{"formula": "La2Ag4Ga3Al", "sg": "P-4m2", "xc": "DFT (r2SCAN)", "density of states at the Fermi level [per eV per atom]": 0.60}
{"formula": "InPt6Sc12", "sg": "Im-3", "xc": "DFT (r2SCAN)", "density of states at the Fermi level [per eV per atom]": 0.74}
{"formula": "NbNiAs", "sg": "Pnma", "xc": "DFT (r2SCAN)", "density of states at the Fermi level [per eV per atom]": 0.15}
{"formula": "ordered BaIn0.8Ga0.2", "sg": "P4/mmm", "xc": "DFT (r2SCAN)", "density of states at the Fermi level [per eV per atom]": 0.071}
{"formula": "Co2LaGe2", "sg": "I4/mmm", "xc": "DFT (r2SCAN)", "density of states at the Fermi level [per eV per atom]": 0.64}
{"formula": "InAu4", "sg": "Imma", "xc": "DFT (r2SCAN)", "density of states at the Fermi level [per eV per atom]": 0.26}
{"formula": "Ga2ZnSc8", "sg": "C2/m", "xc": "DFT (r2SCAN)", "density of states at the Fermi level [per eV per atom]": 0.66}
{"formula": "AlAuMgCa", "sg": "Amm2", "xc": "DFT (r2SCAN)", "density of states at the Fermi level [per eV per atom]": 0.35}
{"formula": "IrLa4Sb", "sg": "P21/m", "xc": "DFT (r2SCAN)", "density of states at the Fermi level [per eV per atom]": 0.84}
{"formula": "RaTl3", "sg": "P63/mmc", "xc": "DFT (r2SCAN)", "density of states at the Fermi level [per eV per atom]": 0.55}
{"formula": "In5Rh6Sc", "sg": "Cmmm", "xc": "DFT (r2SCAN)", "density of states at the Fermi level [per eV per atom]": 0.36}
{"formula": "CoMg6CuO8", "sg": "P4/mmm", "xc": "r2SCAN+U", "density of states at the Fermi level [per eV per atom]": 0.061}